Crystal & Symmetry & Method & Result \\
\hline
BiCuO$_{3}$ & Pnma & DFT (r2SCAN) & first-order pressure coefficient of the electronic gap -3.9 meV/GPa; computed bandgap volume deformation potential α$_{V}$ 0.17 eV; computed V(∂E$_{g}$^dir/∂V) 0.52 eV; bulk modulus under hydrostatic loading 42.8 GPa \\
Br$_{2}$I$_{2}$K$_{2}$Ni & Fmmm & r2SCAN+U+rVV10 shifted to the HSE06 gap & computed energy difference ΔE (absorption onset minus band gap) 0.43 eV; energy at which direct absorption first reaches 10 per micrometre 3.15 eV; direct optical absorption coefficient α at λ = 589 nm 0.00 per μm; theoretical maximum power conversion efficiency of a 0.5 μm thick solar cell from direct absorption 8.8 % \\
CoCuInZr & F$\bar{4}$3m & DFT (r2SCAN) & log-log slope of magnetic moment versus volume 0.97; bulk modulus under hydrostatic loading 129 GPa \\
SrAu3Ga & P63/mmc & DFT (r2SCAN) & N(E$_{F}$) including spin-orbit coupling 0.33 per eV per atom \\
AuCrS2 & R3m & DFT (r2SCAN) & formation energy relative to the convex hull 176 meV/atom; cohesion energy 3.78 eV per atom; ρ 7.18 g/cm^3; E$_{form}$ (SOC) -0.566 eV per atom \\
CsB3S5 & P1 & HSE06+BSE & E$_{B}$ of the lowest-lying direct exciton 1.043 eV; first bright exciton energy E$_{X}$ 2.836 eV \\
AgH$_{2}$K & I$\bar{4}$2d & hybrid DFT (HSE06) & computed minimum direct band gap 3.91 eV; computed energy gap including spin-orbit interaction 3.16 eV \\
MnFe14Ga & Cmmm & DFT (r2SCAN) & average volume per atom 12 Å^3/atom \\